First-principles data

Nb3Au5 (Im-3m) | LDA (remark: doubtful: the cell is unstable against strain in DFT) | elastic constant C11 165.2 GPa | elastic constant C12 223.1 GPa | elastic constant C44 68.93 GPa